Computed values

formula	symmetry	theory	result
Y6IrAs2	P-62m	r²SCAN+rVV10	number of electrons in occupied 4p states per As atom 3.9; normalized first moment of the occupied As 4p projected density of states about E_F -3.38 eV
La3AgIn3Ge2	P-62m	r2SCAN	number of electrons in occupied 5d states per La atom 2.2; normalized first moment of the occupied La 5d projected density of states about E_F -2.20 eV; number of electrons in occupied 4f states per La atom 0.1; normalized first moment of the occupied La 4f projected density of states about E_F -1.61 eV; number of electrons in occupied 4d states per Ag atom 9.7; normalized first moment of the occupied Ag 4d projected density of states about E_F -5.45 eV
YMnIrGe2	I-4m2	r2SCAN	number of electrons in occupied 4s states per Ge atom 1.3; normalized first moment of the occupied Ge 4s projected density of states about E_F -9.84 eV; number of electrons in occupied 4p states per Ge atom 3.1; normalized first moment of the occupied Ge 4p projected density of states about E_F -3.96 eV
La4CSb2	I4/mmm	r²SCAN+rVV10	number of electrons in occupied 5d states per La atom 2.0; number of electrons in occupied 4f states per La atom 0.2; normalized first moment of the occupied La 4f projected density of states about E_F -1.72 eV; number of electrons in occupied 2p states per C atom 3.0; normalized first moment of the occupied C 2p projected density of states about E_F -2.11 eV; number of electrons in occupied 5s states per Sb atom 1.5
BaYFe4O7	P2_1	r²SCAN+U	number of electrons in occupied 2p states per O atom 5.2; normalized first moment of the occupied O 2p projected density of states about the VBM -3.90 eV
Eu(SH)I	P63mc	r²SCAN+rVV10	number of electrons in occupied 5d states per Eu atom 1.2; number of electrons in occupied 4f states per Eu atom 7.0; normalized first moment of the occupied Eu 4f projected density of states about the VBM -0.11 eV; number of electrons in occupied 1s states per H atom 0.5; normalized first moment of the occupied H 1s projected density of states about the VBM -7.11 eV; number of electrons in occupied 3p states per S atom 4.6
C7H5FeNO5	P2_1/c	r²SCAN+rVV10	number of electrons in occupied 2p states per N atom 3.3; normalized first moment of the occupied N 2p projected density of states about the VBM -6.29 eV; number of electrons in occupied 1s states per H atom 0.5; normalized first moment of the occupied H 1s projected density of states about the VBM -8.33 eV; number of electrons in occupied 3d states per Fe atom 6.1; normalized first moment of the occupied Fe 3d projected density of states about the VBM -3.59 eV
SrHfRh	P4/nmm	r2SCAN	number of electrons in occupied 5d states per Hf atom 3.0; normalized first moment of the occupied Hf 5d projected density of states about E_F -2.44 eV; number of electrons in occupied 4d states per Rh atom 8.5; normalized first moment of the occupied Rh 4d projected density of states about E_F -2.93 eV
Fe3Pt5	Ibam	r2SCAN	number of electrons in occupied 3d states per Fe atom 6.4; normalized first moment of the occupied Fe 3d projected density of states about E_F -3.80 eV; number of electrons in occupied 5d states per Pt atom 9.0; normalized first moment of the occupied Pt 5d projected density of states about E_F -3.69 eV
Cs3Ce3SnSe8	R-3m	r²SCAN+rVV10	number of electrons in occupied 5p states per Cs atom 6.0; normalized first moment of the occupied Cs 5p projected density of states about E_F -9.04 eV; number of electrons in occupied 5d states per Ce atom 1.8; number of electrons in occupied 4f states per Ce atom 1.1; normalized first moment of the occupied Ce 4f projected density of states about E_F -0.47 eV; number of electrons in occupied 5s states per Sn atom 1.5
Ba3SnNb2O9	P-3m1	r2SCAN	number of electrons in occupied 5p states per Ba atom 5.9; normalized first moment of the occupied Ba 5p projected density of states about the VBM -13.11 eV; number of electrons in occupied 5s states per Sn atom 1.7; normalized first moment of the occupied Sn 5s projected density of states about the VBM -4.63 eV; number of electrons in occupied 5p states per Sn atom 1.0; normalized first moment of the occupied Sn 5p projected density of states about the VBM -5.51 eV
GdSc(BO3)2	R-3	r2SCAN	number of electrons in occupied 5d states per Gd atom 1.0; normalized first moment of the occupied Gd 5d projected density of states about the VBM -3.15 eV; number of electrons in occupied 4f states per Gd atom 7.1; normalized first moment of the occupied Gd 4f projected density of states about the VBM -2.50 eV; number of electrons in occupied 3d states per Sc atom 1.1; normalized first moment of the occupied Sc 3d projected density of states about the VBM -3.08 eV